Simulation summary

formula & symmetry & theory & remark & total spin moment [μB/formula unit] \\
\hline
orthorhombic barium silver bismuth selenide (BaAgBiSe3) & Cmcm, orthorhombic & r2SCAN+rVV10 & - & 0.00 \\
FePbGeTaO6 & F-43m & DFT-PBE & another spin order may be lower & 5.00 \\